DFT results

compound; space group; functional; result
Mn2(SO4)(OH)2; C2/c; r2SCAN+U; "rms displacement u_rms of Mn along [100] at T = 298 K 0.106 angstrom; rms displacement u_rms of Mn along [010] at T = 298 K 0.088 angstrom; rms displacement of Mn along c at 298 K 0.092 angstrom; rms displacement u_rms of H along [100] at T = 298 K 0.140 angstrom; rms displacement u_rms of H along [010] at T = 298 K 0.172 angstrom; rms displacement of H along c at 298 K 0.185 angstrom"
Li3FeN2; Ibam; r2SCAN meta-GGA; "rms displacement u_rms of Li along [100] at T = 298 K 0.106 angstrom; rms displacement u_rms of Li along [010] at T = 298 K 0.099 angstrom; rms displacement of Li along c at 298 K 0.110 angstrom; rms displacement u_rms of Fe along [100] at T = 298 K 0.065 angstrom; rms displacement u_rms of Fe along [010] at T = 298 K 0.069 angstrom; rms displacement of Fe along c at 298 K 0.057 angstrom"
MgSiF6; R-3; r2SCAN meta-GGA; "rms displacement of Mg along c at 298 K 0.078 angstrom; root-mean-square displacement of magnesium perpendicular to the c axis at 298 K 0.080 angstrom; rms displacement of Si along c at 298 K 0.070 angstrom; root-mean-square displacement of silicon perpendicular to the c axis at 298 K 0.072 angstrom; rms displacement of F along c at 298 K 0.103 angstrom; root-mean-square displacement of fluorine perpendicular to the c axis at 298 K 0.101 angstrom"
SmMnO3; Pnma; r2SCAN+U; "rms displacement u_rms of Sm along [100] at T = 298 K 0.065 angstrom; rms displacement u_rms of Sm along [010] at T = 298 K 0.065 angstrom; rms displacement of Sm along c at 298 K 0.069 angstrom; rms displacement u_rms of Mn along [100] at T = 298 K 0.070 angstrom; rms displacement u_rms of Mn along [010] at T = 298 K 0.058 angstrom; rms displacement of Mn along c at 298 K 0.060 angstrom"
Al2V2O7; C2/c; r2SCAN+U; "rms displacement u_rms of O along [100] at T = 298 K 0.093 angstrom; rms displacement u_rms of O along [010] at T = 298 K 0.094 angstrom; rms displacement of O along c at 298 K 0.100 angstrom"
Li2PaWO6; P-1; r2SCAN meta-GGA; "rms displacement u_rms of W along [100] at T = 298 K 0.057 angstrom; rms displacement u_rms of W along [010] at T = 298 K 0.058 angstrom; rms displacement of W along c at 298 K 0.063 angstrom; rms displacement u_rms of O along [100] at T = 298 K 0.087 angstrom; rms displacement u_rms of O along [010] at T = 298 K 0.088 angstrom; rms displacement of O along c at 298 K 0.096 angstrom"
ZrTiN; Pmmn; r2SCAN meta-GGA; "rms displacement u_rms of Zr along [100] at T = 298 K 0.059 angstrom; rms displacement u_rms of Zr along [010] at T = 298 K 0.084 angstrom; rms displacement of Zr along c at 298 K 0.063 angstrom; rms displacement u_rms of Ti along [100] at T = 298 K 0.059 angstrom; rms displacement u_rms of Ti along [010] at T = 298 K 0.051 angstrom; rms displacement of Ti along c at 298 K 0.068 angstrom"
BaCeN2; P63/mmc; r2SCAN meta-GGA; "rms displacement of Ba along c at 298 K 0.091 angstrom; root-mean-square displacement of barium perpendicular to the c axis at 298 K 0.086 angstrom; rms displacement of Ce along c at 298 K 0.074 angstrom; root-mean-square displacement of cerium perpendicular to the c axis at 298 K 0.069 angstrom; rms displacement of N along c at 298 K 0.096 angstrom; root-mean-square displacement of nitrogen perpendicular to the c axis at 298 K 0.110 angstrom"
Cr2P4O13; P21/c; r2SCAN+U; "rms displacement u_rms of O along [100] at T = 298 K 0.090 angstrom; rms displacement u_rms of O along [010] at T = 298 K 0.091 angstrom; rms displacement of O along c at 298 K 0.094 angstrom"
LiInSiO4; Pnma; r2SCAN meta-GGA; "rms displacement u_rms of Li along [100] at T = 298 K 0.137 angstrom; rms displacement u_rms of Li along [010] at T = 298 K 0.130 angstrom; rms displacement of Li along c at 298 K 0.128 angstrom; rms displacement u_rms of In along [100] at T = 298 K 0.063 angstrom; rms displacement u_rms of In along [010] at T = 298 K 0.063 angstrom; rms displacement of In along c at 298 K 0.067 angstrom"
Ag2GaS3; Cc; r2SCAN meta-GGA; "rms displacement u_rms of Ag along [100] at T = 298 K 0.177 angstrom; rms displacement u_rms of Ag along [010] at T = 298 K 0.151 angstrom; rms displacement of Ag along c at 298 K 0.163 angstrom; rms displacement u_rms of Ga along [100] at T = 298 K 0.126 angstrom; rms displacement u_rms of Ga along [010] at T = 298 K 0.118 angstrom; rms displacement of Ga along c at 298 K 0.120 angstrom"
Ba3MnSb2O6; P-3m1; r2SCAN+U; "rms displacement of Ba along c at 298 K 0.085 angstrom; root-mean-square displacement of barium perpendicular to the c axis at 298 K 0.093 angstrom; rms displacement of Mn along c at 298 K 0.081 angstrom; root-mean-square displacement of manganese perpendicular to the c axis at 298 K 0.079 angstrom; rms displacement of Sb along c at 298 K 0.074 angstrom; root-mean-square displacement of antimony perpendicular to the c axis at 298 K 0.077 angstrom"
BiCo2BP2O10; P21/m; r2SCAN+U; "rms displacement u_rms of Bi along [100] at T = 298 K 0.074 angstrom; rms displacement u_rms of Bi along [010] at T = 298 K 0.083 angstrom; rms displacement of Bi along c at 298 K 0.066 angstrom; rms displacement u_rms of Co along [100] at T = 298 K 0.076 angstrom; rms displacement u_rms of Co along [010] at T = 298 K 0.074 angstrom; rms displacement of Co along c at 298 K 0.073 angstrom"
PrMnGeO5; P-1; r2SCAN+U; "rms displacement u_rms of Ge along [100] at T = 298 K 0.066 angstrom; rms displacement u_rms of Ge along [010] at T = 298 K 0.062 angstrom; rms displacement of Ge along c at 298 K 0.061 angstrom; rms displacement u_rms of O along [100] at T = 298 K 0.084 angstrom; rms displacement u_rms of O along [010] at T = 298 K 0.082 angstrom; rms displacement of O along c at 298 K 0.081 angstrom"
CuP4Se4I; Cmce; r2SCAN+rVV10; "rms displacement u_rms of Se along [100] at T = 298 K 0.129 angstrom; rms displacement u_rms of Se along [010] at T = 298 K 0.164 angstrom; rms displacement of Se along c at 298 K 0.145 angstrom; rms displacement u_rms of I along [100] at T = 298 K 0.135 angstrom; rms displacement u_rms of I along [010] at T = 298 K 0.148 angstrom; rms displacement of I along c at 298 K 0.167 angstrom"
Ga4B6O15; R3; r2SCAN meta-GGA; "rms displacement of Ga along c at 298 K 0.060 angstrom; root-mean-square displacement of gallium perpendicular to the c axis at 298 K 0.069 angstrom; rms displacement of B along c at 298 K 0.062 angstrom; root-mean-square displacement of boron perpendicular to the c axis at 298 K 0.078 angstrom; rms displacement of O along c at 298 K 0.068 angstrom; root-mean-square displacement of oxygen perpendicular to the c axis at 298 K 0.085 angstrom"
orthorhombic perovskite ScCrO3; -; r2SCAN+U; "rms displacement u_rms of O along [100] at T = 298 K 0.069 angstrom; rms displacement u_rms of O along [010] at T = 298 K 0.080 angstrom; rms displacement of O along c at 298 K 0.072 angstrom"
Ta5Ge3; I4/mcm; r2SCAN meta-GGA; "rms displacement of Ta along c at 298 K 0.064 angstrom; root-mean-square displacement of tantalum perpendicular to the c axis at 298 K 0.056 angstrom; rms displacement of Ge along c at 298 K 0.077 angstrom; root-mean-square displacement of germanium perpendicular to the c axis at 298 K 0.060 angstrom"
Zr3N4; R-3m; r2SCAN meta-GGA; "rms displacement of Zr along c at 298 K 0.068 angstrom; root-mean-square displacement of zirconium perpendicular to the c axis at 298 K 0.070 angstrom; rms displacement of N along c at 298 K 0.073 angstrom; root-mean-square displacement of nitrogen perpendicular to the c axis at 298 K 0.074 angstrom"
Sm(HCO2)3; R3m; r2SCAN meta-GGA; "rms displacement of O along c at 298 K 0.099 angstrom; root-mean-square displacement of oxygen perpendicular to the c axis at 298 K 0.117 angstrom"
Y3Rh3Ga8; Immm; r2SCAN meta-GGA; "rms displacement u_rms of Y along [100] at T = 298 K 0.082 angstrom; rms displacement u_rms of Y along [010] at T = 298 K 0.083 angstrom; rms displacement of Y along c at 298 K 0.084 angstrom; rms displacement u_rms of Rh along [100] at T = 298 K 0.073 angstrom; rms displacement u_rms of Rh along [010] at T = 298 K 0.081 angstrom; rms displacement of Rh along c at 298 K 0.069 angstrom"
MnInCrS4; Imma; r2SCAN meta-GGA; "rms displacement u_rms of Cr along [100] at T = 298 K 0.078 angstrom; rms displacement u_rms of Cr along [010] at T = 298 K 0.082 angstrom; rms displacement of Cr along c at 298 K 0.079 angstrom; rms displacement u_rms of S along [100] at T = 298 K 0.087 angstrom; rms displacement u_rms of S along [010] at T = 298 K 0.089 angstrom; rms displacement of S along c at 298 K 0.087 angstrom"
K2LiMnO4; C2/m; r2SCAN+U; "rms displacement u_rms of K along [100] at T = 298 K 0.133 angstrom; rms displacement u_rms of K along [010] at T = 298 K 0.141 angstrom; rms displacement of K along c at 298 K 0.120 angstrom; rms displacement u_rms of Li along [100] at T = 298 K 0.129 angstrom; rms displacement u_rms of Li along [010] at T = 298 K 0.110 angstrom; rms displacement of Li along c at 298 K 0.122 angstrom"
BaCuV2O7; Pnma; r2SCAN meta-GGA; "rms displacement u_rms of Ba along [100] at T = 298 K 0.100 angstrom; rms displacement u_rms of Ba along [010] at T = 298 K 0.088 angstrom; rms displacement of Ba along c at 298 K 0.091 angstrom; rms displacement u_rms of Cu along [100] at T = 298 K 0.097 angstrom; rms displacement u_rms of Cu along [010] at T = 298 K 0.070 angstrom; rms displacement of Cu along c at 298 K 0.077 angstrom"